First-principles data

[r2SCAN+rVV10] a-Si0.56Ge0.25Zn0.12Ti0.07O1.88 (remark: a learned potential made the glass): ρ = 2.89 g/cm^3
[r²SCAN] Co2CuAl2 (space group I4mm): mass density = 6.837 g/cm^3, average nearest-neighbor distance = 2.436 angstrom, length of lattice vector a = 2.820 angstrom, c-axis lattice parameter = 14.37 angstrom, average nearest-neighbor distance around Co (CN = 8) = 2.451 angstrom
[r²SCAN] Cs3RbPb5Po(CO3)4F4 (space group R3m): mass density = 5.87 g/cm^3, decomposition energy (negative if stable) = 18 meV/atom, E_coh = 4.69 eV/atom
[r²SCAN] Ba2CoCuN2 (space group Pmmm): mass density = 6.114 g/cm^3, average nearest-neighbor distance = 2.165 angstrom, length of lattice vector a = 3.640 angstrom, unit-cell edge length b = 3.792 angstrom, c-axis lattice parameter = 8.364 angstrom, avg. NN distance at the Ba site (4 neighbors) = 2.798 angstrom
[r²SCAN] NbMn6Al6Si8 (space group I4mm): mass density = 5.17 g/cm^3, decomposition energy (negative if stable) = 76 meV/atom, E_coh = 4.31 eV/atom, density of states at the Fermi level = 0.20 per eV per atom
[r²SCAN] MgBeSi (space group F-43m): mass density = 2.27 g/cm^3, decomposition energy (negative if stable) = 157 meV/atom, E_coh = 3.34 eV/atom, density of states at the Fermi level = 0.10 per eV per atom
[r2SCAN+rVV10] amorphous Zr75Al13Si12 oxide (remark: a learned potential made the glass): ρ = 4.93 g/cm^3
[r²SCAN] Nb2Ni3P4 (space group P-3m1): mass density = 6.46 g/cm^3, decomposition energy (negative if stable) = 30 meV/atom, E_coh = 5.24 eV/atom, density of states at the Fermi level = 0.58 per eV per atom
[r2SCAN+rVV10] a-Sb0.54Se0.46 (remark: a learned potential made the glass): ρ = 5.58 g/cm^3
[r²SCAN] tetragonal MnV2O4 (space group I4_1/amd): mass density = 4.82 g/cm^3, E_coh = 5.90 eV/atom [observed: MnV2O4 (cubic spinel, Fd-3m): density = 4.76 g/cm³ (pycnometry)]
[r2SCAN+rVV10] MnFeAl (space group P-3m1), no spin: mass density = 6.91 g/cm^3, E_coh = 3.88 eV/atom, density of states at the Fermi level = 0.746 per eV per atom
[r²SCAN] Mn2HfO7 (space group Pa-3): mass density = 3.93 g/cm^3, decomposition energy (negative if stable) = 264 meV/atom, E_coh = 5.36 eV/atom